{"compound": "CrISe", "space_group": "Cmcm, No. 63", "method": "r²SCAN+rVV10", "Curie temperature [K]": 182, "T_ord (mean field) [K]": 369, "Curie-Weiss temperature θCW [K]": 369, "bandwidth of spin-wave excitations [meV]": 92}
{"compound": "AuPd2Te4", "space_group": "C2/m, No. 12", "method": "r²SCAN+rVV10", "C11 [GPa]": 86.7, "C12 [GPa]": 55.4, "C13 [GPa]": 60.5, "C22 [GPa]": 113, "C23 [GPa]": 67.3, "C33 [GPa]": 106}
{"compound": "Ti4PtNiAl6", "space_group": "Imm2", "system": "+1% biaxial strain in the (001) plane", "method": "mBEEF", "DOS near EF (about ±0.4 eV) [states/eV per atom]": 0.670}
{"compound": "VNi6Al", "space_group": "P4/mmm", "method": "r2SCAN", "bulk modulus B0 [GPa]": 222}
{"compound": "GeS2Se2Sr2", "space_group": "Ama2, No. 40", "system": "at 300 K", "method": "r²SCAN+rVV10", "cubic anharmonic force as a percentage of the harmonic force at classical thermal displacements": 18, "percent of heat-carrying phonon scattering due to four-phonon processes": 10, "percentage of κ_lat carried by phonon coherences": 12}
{"compound": "Li2ZrF6 (dilithium hexafluorozirconate)", "space_group": "P-31m, No. 162", "system": "at 300 K", "method": "r2SCAN", "κL,a [W/mK]": 3.3, "phonon thermal conductivity along b [W/mK]": 3.3, "LTC along the c-axis [W/mK]": 4.2}
{"compound": "WC-type molybdenum monophosphide", "system": "+1.5% biaxial strain in the (0001) plane", "method": "LDA", "DOS near EF (about ±0.2 eV) [states/eV per atom]": 0.453, "mean Fermi velocity ⟨vF⟩ [10⁵ m/s]": 5.544}
{"compound": "BiMg2RhO6", "space_group": "R3", "method": "r2SCAN", "modulus of elasticity in shear [GPa]": 83.2, "elastic modulus (E) [GPa]": 213, "lateral contraction ratio ν": 0.28, "ρ [g cm⁻³]": 6.73, "bulk modulus B [GPa]": 160, "A^U": 0.11}
{"compound": "LaSi2 (lanthanum disilicide)", "space_group": "P6/mmm, No. 191", "method": "r2SCAN", "interband ε2 at 3 eV": 8.0, "interband ε2 at 5 eV": 9.4}
{"compound": "Ga7Hf", "space_group": "Fm-3m, No. 225", "method": "r2SCAN", "average volume of hafnium atoms by Bader partitioning [Å3]": 15.4, "average volume of gallium atoms by Bader partitioning [Å3]": 17.7}
{"compound": "epsilon-Bi2O3", "space_group": "Pccn", "system": "electrons", "method": "HSE06 + SOC", "S (300 K, doping 1e+18 cm⁻³) [μV/K]": -445, "S (300 K, doping 1e+19 cm⁻³) [μV/K]": -252, "S (300 K, doping 1e+20 cm⁻³) [μV/K]": -93}
{"compound": "Li5O5Sb", "space_group": "C2/m, No. 12", "method": "r2SCAN", "average volume of lithium atoms by Bader partitioning [Å3]": 3.1, "average volume of antimony atoms by Bader partitioning [Å3]": 8.6, "average volume of oxygen atoms by Bader partitioning [Å3]": 16.4}
{"compound": "Mn2Pd9Rh", "space_group": "P4/mmm, No. 123", "method": "r2SCAN", "theoretical band-gap energy [eV]": 0.00}
{"compound": "SrTe2", "space_group": "I4/mcm, No. 140", "method": "HSE06", "theoretical band-gap energy [eV]": 0.92}
{"compound": "GeS2Sr2Te2", "space_group": "P21/m, No. 11", "method": "r²SCAN+rVV10", "Te rms displacement from equilibrium along a, ⟨u_a²⟩^(1/2), at 298 K [Å]": 0.118, "RMS atomic displacement (Te, b axis, 298 K) [Å]": 0.172, "u_rms of Te along c at 298 K [Å]": 0.107, "S rms displacement from equilibrium along a, ⟨u_a²⟩^(1/2), at 298 K [Å]": 0.115, "RMS atomic displacement (S, b axis, 298 K) [Å]": 0.101, "u_rms of S along c at 298 K [Å]": 0.115}
{"compound": "PbS3", "space_group": "P21/m", "system": "at 1.5 GPa", "method": "r²SCAN+rVV10", "median energy of optical excitations [eV]": 2.042}
{"compound": "NiGe(011) covered by YSi(001)", "method": "r²SCAN+rVV10", "W_sep [J/m2]": 2.30, "shortest interatomic distance across the interface [Å]": 2.32, "contact potential difference (CPD) [eV]": -1.41}
{"compound": "F6Rb2V", "space_group": "Immm, No. 71", "method": "r²SCAN+U", "effective DOS Nv (T = 300 K) [per cm³]": 1.1e+21, "energy offset ΔE to the next same-spin valence band [eV]": 2.79, "depth of the opposite-spin valence-band top below the VBM [eV]": 2.78}
{"compound": "Ag3ReCl7", "space_group": "Cm", "method": "r²SCAN+rVV10", "cell volume per atom [Å^3/atom]": 23.9}
{"compound": "ScAlN2(100) [wurtzite (11-20)] covered by PtSi(100)", "method": "r²SCAN+rVV10", "remark": "this method failed a lab check: work of separation", "W_sep [J/m2]": 3.01}
{"compound": "CuMn2NPd", "space_group": "P4/mmm, No. 123", "method": "r2SCAN", "orbital-resolved DOS at EF for Mn 3d (eV⁻¹ per Mn atom)": 0.36, "orbital-resolved DOS at EF for Pd 4d (eV⁻¹ per Pd atom)": 0.095, "orbital-resolved DOS at EF for Cu 3d (eV⁻¹ per Cu atom)": 0.10, "orbital-resolved DOS at EF for N 2p (eV⁻¹ per N atom)": 0.038}
{"compound": "KMoO8S2", "space_group": "P-3, No. 147", "method": "r²SCAN+U", "Vzz at the K nucleus [×10²¹ V/m²]": 1.90, "EFG asymmetry parameter η at the K site": 0.00, "K quadrupolar coupling magnitude [MHz]": 2.77, "highest ν_NQR(K) [MHz]": 1.39, "Vzz at the Mo nucleus [×10²¹ V/m²]": -2.85, "EFG asymmetry parameter η at the Mo site": 0.00}
{"compound": "Ge2NbSb2Zr", "space_group": "P4mm, No. 99", "method": "PBEsol", "ΔHf [eV per atom]": -0.55}
{"compound": "C2H10N2Nd2O16S4", "space_group": "P-1, No. 2", "method": "r²SCAN+rVV10 and r²SCAN", "electron polaron coupling constant α": 8.49, "Frohlich coupling strength for holes": 13.6, "effective longitudinal optical phonon frequency [meV]": 52}